Ba2ScN4 [I4/mmm] by SevenNet-l3i5 (machine-learned potential) → formation energy -0.11 eV/atom
YPuI6 [C2] by r2SCAN+rVV10 → formation energy -1.51 eV/atom
Y4MgMn3O12 [P-1] by r2SCAN+U → formation energy -3.13 eV/atom
Ta4Nb3 [R-3m] by r2SCAN → formation energy 0.00 eV/atom
Ni3Sn [I4/mmm] by r2SCAN → formation energy -0.11 eV/atom [expt.: Ni3Sn (MgCd3 type, P63/mmc): formation enthalpy = -24.6 kcal/mol, or -0.267 eV/atom (298 K)]
BiSbS [C2/m] by r2SCAN+rVV10 → formation energy -0.23 eV/atom
Ir5Si [Cmmm] by PBEsol → formation energy -0.09 eV/atom
In4Ta4O3(CN2)F16 [I4mm], no spin by HSE06 → formation energy -2.56 eV/atom
Sc3Pt2Sn3 [P-62m] by r2SCAN → formation energy -0.96 eV/atom
U2Tc [Cmmm], NSP calculation by r2SCAN+rVV10 → formation energy 0.07 eV/atom
scandium oxybromide [Pnma] by r2SCAN+rVV10 → formation energy -3.05 eV/atom
C17H19N [P-1] by r2SCAN+rVV10 → formation energy -0.05 eV/atom